Cu2InGaS4 (space group I-4), -1.5% uniaxial strain along [110]
functional: PET-OMAD-S (machine-learned potential)
remark: without LO-TO splitting
highest Γ-point phonon frequency: 338 cm⁻¹

monoclinic FeRh8Pt2 (space group C2/m)
functional: r2SCAN
largest local spin moment inside an integration sphere: 3.38 Bohr magnetons

cubic Ca2Pt (space group Fm-3m)
functional: r2SCAN
D_calc: 5.48 g/cm³
E_coh per atom: 4.09 eV atom⁻¹
total density of states (TDOS) at EF: 0.221 per eV per atom

monoclinic BaAuSn2 (space group C2/c)
functional: r2SCAN
lightness in the CIE L*a*b* color space: 78
a* (CIELAB colour): -1
b* coordinate in CIELAB colour space: 1
metric chroma C*ab: 2

rhombohedral CrMoO3 (space group R-3), at a temperature of 600 K
functional: r2SCAN+U
lattice thermal conductivity along the a axis: 14 W/m·K
LTC along the b-axis: 14 W/m·K
lattice thermal conductivity along the c axis: 17 W/m·K

tetragonal CuHg2AlSe4 (space group I-4), electron transport
functional: r2SCAN+SOC
remark: The undoped crystal's own electrons and holes change the coefficient by 10 μV/K or more up to 10¹⁸ per cm³ at 600 K and up to 10¹⁹ at 900 K, and the second set's often at heavier doping and lower temperature too. Those values hang on the gap, and on giving electrons and holes the same relaxation time. r2SCAN usually makes a gap too narrow. HSE06 gives these bands a gap of 0.82 eV
S (900 K, doping 1e+18 cm⁻³): -94 μV K⁻¹
S (900 K, doping 1e+19 cm⁻³): -107 μV K⁻¹

tetragonal Co4NiGa5 (space group P4/mmm)
functional: r2SCAN
Co–Ga nearest-neighbor distance: 2.46 angstrom
Ni–Ga nearest-neighbor distance: 2.49 angstrom

tetragonal VCuZnAl (space group P4mm)
functional: r2SCAN
V 3d projected DOS at the Fermi level (states/eV per V atom): 0.59
Cu 3d projected DOS at the Fermi level (states/eV per Cu atom): 0.043
Zn 3d projected DOS at the Fermi level (states/eV per Zn atom): 0.007
Al 3p projected DOS at the Fermi level (states/eV per Al atom): 0.19

orthorhombic Cr2NiRh6 (space group Fmmm)
functional: r2SCAN
magnitude of the Ni quadrupole coupling constant: 10.4 MHz
highest NQR transition frequency for Ni: 5.19 MHz

cubic SrCu5 (space group F-43m)
functional: PET-OMAD-S (machine-learned potential)
K0: 89 GPa

diopside (calcium magnesium disilicate) (space group C2/c), p-type carriers
functional: r2SCAN+SOC
S (300 K, doping 1e+18 cm⁻³): 707 μV K⁻¹
S (300 K, doping 1e+19 cm⁻³): 509 μV K⁻¹
S (300 K, doping 1e+20 cm⁻³): 313 μV K⁻¹
S (300 K, doping 1e+21 cm⁻³): 135 μV K⁻¹

monoclinic BaCu3Ge2 (space group C2/m)
functional: r2SCAN
mean atomic volume: 19 A^3/atom